We ran PET-MAD-S 1.6 (machine-learned potential) on orthorhombic Zr4N3 [Cmmm] and found that its volume is 14.0 A^3/atom.

When monoclinic Rh3Zn7 [C2/m] is calculated with r2SCAN, the G is 60.1 GPa, the Young's modulus E is 160 GPa, the Poisson ratio (ν) is 0.33, the volumetric mass density is 9.43 g/cm^3, the incompressibility K is 153 GPa and the universal elastic anisotropy (A_U) is 1.2.

When tetragonal Ba2SrRuO6 [I4/m] (-1.5% equibiaxial strain in (001)) is calculated with r2SCAN (remark: not the ground state), the lowest zone-center optical phonon frequency (negative if imaginary) is 75.20 cm^-1.

When rhombohedral BaBiO3 [R3] is calculated with r²SCAN shifted to the HSE06 gap, the refractive index perpendicular to the c axis at 589 nm is 2.35 and the index of refraction for c-polarized light (589 nm) is 2.14.

We ran r2SCAN on ScPdCuAu [F-43m] and found that its volume is 16.1 A^3/atom.

When tetragonal BeCdSnGeP4 [I-4] is calculated with MACE-MPA-0 (machine-learned potential), the lowest zone-center optical phonon frequency (negative if imaginary) is 76.92 cm^-1.

When hexagonal Ti4CuAlN2 [P-6m2] is calculated with r2SCAN, the imaginary part of the dielectric constant due to interband transitions at 3 eV is 14 and the imaginary part of the dielectric constant due to interband transitions at 5 eV is 12.

We ran r²SCAN+U on orthorhombic Y2FeSbO7 [Imma] (calculated at 300 K) and found that its phonon frequency below which 50% of the heat is carried for a grain size of 100 nm is 82 cm^-1 and its phonon frequency below which 90% of the heat is carried for a grain size of 100 nm is 370 cm^-1.